Calculated properties

VTaO5 (space group Pnma); r2SCAN+rVV10; net moment: 0.00 μB/formula unit
ZnCu5O8 (space group I-4m2); DFT (r2SCAN); net moment: 0.00 μB/formula unit
alpha-Al2O3; r2SCAN+rVV10; net moment: 0.00 μB/formula unit
Cr3Nb9S16 (space group P-6); DFT (r2SCAN); net moment: 0.00 μB/formula unit